First-principles data

| Crystal | Case | Method | (2+/+) double donor level above the valence band [eV] |
|---|---|---|---|
| ZnO (zinc(II) oxide) | Si<sub>Zn</sub>–Cu<sub>Zn</sub> pair | r2SCAN meta-GGA | 0.78 |